First-principles data

## Co5NiCu2 (P2/m)
PET-OMat-S (machine-learned potential) results
bulk modulus: 183 GPa

## GaIn₃NSb₃ (Pmm2, #25)
DFT-PBEsol results
bulk modulus: 56 GPa

## wurtzite ZnO (P6₃mc, #186), at p = 12 GPa
DFT-PBEsol results
bulk modulus: 199 GPa
expt.: ZnO (wurtzite, P63mc) at ambient pressure: bulk modulus 139 GPa (low-temperature limit)

## Be₃SiB₂ (Pn3̄m, #224), nonmagnetic calculation
DFT (r2SCAN) results
bulk modulus: 165 GPa

## chalcopyrite BeSiN₂
DFT (r2SCAN) results
bulk modulus: 238 GPa

## NaInO (P4/mmm, #123)
MACE-MPA-0 (machine-learned potential) results
bulk modulus: 61 GPa

## ordered Hf₀.₅Zr₀.₅N (P6̄m2, #187)
PET-OMAD-S (machine-learned potential) results
bulk modulus: 236 GPa

## PaK₂F₇ (C2/c, #15)
r2SCAN+rVV10 results
bulk modulus: 46 GPa

## TiTaC₂ (P4/mmm, #123)
DFT-PBEsol results
bulk modulus: 309 GPa

## Zn₅Hg₂S₆Te (R3m, #160)
Stillinger-Weber (force field) results
bulk modulus: 96 GPa

## Al₂PN (P4̄m2, #115)
DFT-PBEsol results
bulk modulus: 125 GPa

## Mo₂LiS₄F (R3̄m, #166)
r2SCAN+rVV10 results
bulk modulus: 52 GPa

## ordered NaI₀.₅Br₀.₅ (P4/mmm, #123)
DFT-PBEsol results
bulk modulus: 19 GPa

## Ti₂Mg₃B₁₀ (P6/mmm, #191)
DFT-PBE results
bulk modulus: 177 GPa

## Be2C (Fm-3m), +0.8% biaxial strain in the (001) plane
DFT-PBEsol results
bulk modulus: 196 GPa

## orthorhombic PtSi
PET-OMAD-S (machine-learned potential) results
bulk modulus: 188 GPa